DFT results

At the r2SCAN+rVV10 level, Ag1 K1 S1 (Cmcm) shows a mean atomic volume of 29.2 Å³/atom.